According to DFT-r2SCAN, BaPbSi₂O₆ [Cmcm] has an optical dielectric constant of 3.19, an ionic permittivity of 6.39, a refraction index of 1.79, an optical birefringence of 0.074, a normal-incidence reflectance below the band gap of 0.080 and an electronic polarisability of 15.8 Å³ per formula unit.
At the HSE06+SOC level, negative charge carriers (e⁻) in Zn₂InSbO₆ [R3] shows a Seebeck coefficient α for a doping density of 1e+18/cm³ at room temperature of -314 μV/K, a Seebeck coefficient α for a doping density of 1e+19/cm³ at room temperature of -136 μV/K and a Seebeck coefficient α for a doping density of 1e+20/cm³ at room temperature of -36 μV/K.
At the r2SCAN+rVV10 level, InPaBr₆ [C2/m] shows a volume per atom of 36.6 Å³ per atom.
At the r2SCAN50 level, ordered HgSe₀.₅Te₀.₅ [P3m1] (in the Cd₂SeTe lattice) shows a calculated Eg^dir of 1.595 eV.
At the DFT-r2SCAN level, kesterite Cu₂ZnGeS₄ [I4̄] shows an average electron effective mass of 0.22 mₑ.
According to DFT-r2SCAN, Hf₂InSb₃ [P4̄m2] has a reflectance at 450 nm of 48 %, a reflectance at 550 nm of 43 %, a reflectance at 633 nm of 43 % and a reflectance at 650 nm of 44 %.
According to r2SCAN+D3(BJ)-ATM+SOC, a 2D form of Hf₂ZrSnS₈ [C2/m] (2 monolayers) has an energy of cleavage of 0.26 J/m2.
According to DFT-r2SCAN, Ba2InNbO6 [Fm-3m] has a magnetic moment of 0.00 μ_B/atom.
According to DFT (LDA), UPt₂Sn [P6₃/mmc] ((0001) in-plane biaxial strain of +2.4%, no out-of-plane cell relaxation) has a magnetic moment of 0.31 μ_B/atom.
At the DFT-r2SCAN level, Geᵢ migration in bixbyite Y₂O₃ (neutral) shows a migration barrier for 3D percolation of 0.87 eV.
At the DFT-r2SCAN level, Hf₆Zn₆O [Fd3̄m] shows a Vzz(Hf) of -14.3 ×10²¹ V/m², a ηQ(Hf) of 0.27, an absolute value of the nuclear quadrupole coupling constant of hafnium of 1166 MHz, a highest Hf NQR frequency of 248 MHz and a Vzz(O) of 0.00 ×10²¹ V/m².
According to DFT-HSE06, Ag₃RhCl₆ [P2₁/c] has a calculated minimum direct band gap of 2.52 eV and a calculated band gap with SOC of 2.51 eV.
According to DFT-r2SCAN, MnRh₅In₄ [P4/mmm] has a bulk modulus of 173 GPa.
According to DFT-r2SCAN, ScPtSi [Pnma] has a ρλ product of 17.8 10⁻¹⁶ Ω m², a (ρλ)_min (best transport axis) of 10.1 10⁻¹⁶ Ω m², a resistivity scaling figure of merit ρ0 × λ (worst axis) of 32.7 10⁻¹⁶ Ω m² and a spin polarization of the current (negative for minority spin) of 0.00 %.
According to DFT-r2SCAN, cubic RbCaF₃ has a magnetic moment of 0.00 μ_B/atom.
At the r2SCAN+rVV10 level, the Pb₂ZrTiO₆ (100) [perovskite (110)]/Sc₂Te₃ (001) interface shows a d_min (film–substrate) of 1.90 angstrom.